First-principles data

| Formula | Space group | Theory | m<sub>net</sub> per magnetic atom (spins free to rotate) [μB] |
|---|---|---|---|
| YIrO4 | P21/c | r²SCAN | 0.00 |